## LiAg3Ir2O6 in C2/m, monoclinic
r2SCAN results
log moment slope with log volume: -0.13
hydrostatic bulk modulus: 99.1 GPa

## Y6As3TeSe2 in C2/m, monoclinic
r²SCAN+rVV10 results
unscreened plasma energy of free electrons: 4.14 eV
least unscreened plasma energy over polarisations: 3.63 eV
lowest plasmon: 1.66 eV
width of clear window above plasmon: 0.33 eV
sunlight absorbed by an opaque piece: 56 %
daylight through a 10 nm film: 70 %

## hexagonal GaTe in P63/mmc, Lu substituting for Te, 25% Lu
PBEsol results
calculated gap between filled and empty levels: 0.000 eV

## C16H13ClINO in P-1, triclinic
r²SCAN+rVV10 results
energy above hull: 250 meV/atom
cohesive energy: 5.02 eV/atom
density: 1.83 g/cm³
formation energy with spin-orbit coupling: -0.047 eV/atom

## Sr2Cu2ZnAl in Ibam, orthorhombic
r2SCAN results
nearest neighbours (Cu–Al): 2.50 Å
nearest neighbours (Cu–Zn): 2.54 Å
nearest neighbours (Sr–Cu): 3.24 Å

## C6H16In2N2Se5 in C2/c, monoclinic
r²SCAN+rVV10 shifted to the HSE06 gap results
refractive index at long wavelengths: 2.04
electronic permittivity: 4.15
refractive index at 589 nm: 2.12
birefringence at long wavelengths: 0.145
birefringence at 589 nm: 0.164
Abbe number: 15

## MgAl2As2Se in Imm2, temperature: 300
r²SCAN+rVV10 results
lattice thermal conductivity in its best direction at 300 K by the Boltzmann equation in r2SCAN: 33.94 W/(m K)
mean lattice thermal conductivity with one isotope of each element at 300 K by the Boltzmann equation in r2SCAN: 29.30 W/(m K)
share of the heat-carrying phonons' scattering that is by four-phonon collisions at 300 K by the Boltzmann equation in r2SCAN: 10.5 %
free path beyond which half of the heat is carried at 300 K by the Boltzmann equation in r2SCAN: 201.2 nm
lattice thermal conductivity along a at 300 K by the Boltzmann equation in r2SCAN: 33.94 W/(m K)
lattice thermal conductivity along b at 300 K by the Boltzmann equation in r2SCAN: 23.67 W/(m K)

## Mg6AgAu3 in P2_1/m, monoclinic
r2SCAN results
resistivity times mean free path along worst axis: 14.8 ×10⁻¹⁶ Ω m²